Simulation summary

We ran DFT-PBE on ScMnB2 [P63/mmc] and found that its volume of the unit cell (Z = 2) is 90.16 Å³.
When La4Sn3 [I-43d, No. 220] is calculated with WC, the volume of the unit cell (Z = 4) is 914.8 Å³.
We ran DFT (LDA) on ordered CuGaSe1.5S0.5 [C2, No. 5] and found that its volume of the unit cell (16 atoms) is 323.9 Å³.
We ran r2SCAN+rVV10 on La2PdS5 [I4/mmm, No. 139] and found that its volume of the unit cell (16 atoms) is 339.5 Å³ and its volume per atom is 21.22 Å³.
When Ce2CoSi3 [P6/mmm, No. 191] is calculated with DFT-r2SCAN, the volume of the unit cell is 234.7 Å³, the number of atoms in the cell is 12 and the volume per atom is 19.56 Å³.
We ran DFT (LDA) on zirconium monogermanide [Fm-3m, No. 225] and found that its volume of the unit cell is 154.2 Å³ and its number of atoms in the cell is 8.
We ran DFT-PBE on KLaSn2O6 [P4/mmm, No. 123] and found that its volume of the unit cell is 138.8 Å³ and its number of formula units Z is 1.
We ran SevenNet-l3i5 (machine-learned potential) on Ag2PbSnSe4 [C2, No. 5] and found that its volume of the unit cell is 502.9 Å³ and its number of formula units Z is 2.
We ran rev-vdW-DF2 on BiGaO3 [Cm, No. 8] and found that its volume of the unit cell is 132.2 Å³ and its number of atoms in the cell is 10.
We ran r2SCAN+rVV10 on YAgS2 [I41md, No. 109] and found that its volume of the unit cell is 345.9 Å³ and its number of formula units Z is 4.
We ran DFT-PBE on CdInGaSe4 [I-4] and found that its volume of the unit cell (14 atoms) is 397.2 Å³.
We ran r2SCANh on inverse Heusler Fe2CoSi [F-43m, No. 216] and found that its volume of the unit cell is 173.8 Å³ and its number of atoms in the cell is 16.
We ran PBE+D3(BJ) on Nb2Mo2S3Se5 [P3m1, No. 156] and found that its volume of the unit cell is 233.7 Å³, its number of formula units Z is 1 and its volume per atom is 19.47 Å³.
When ScInS3 [P3m1, No. 156] is calculated with PBE+D3(BJ), the volume of the unit cell (5 atoms) is 119.7 Å³.
When LaRuP [P63/mmc] is calculated with DFT-PBEsol, the volume of the unit cell (6 atoms) is 119.6 Å³.
We ran HISS on Cu2ZnSiSTe3 [Cm, No. 8] and found that its volume of the unit cell is 387.8 Å³ and its number of formula units Z is 2.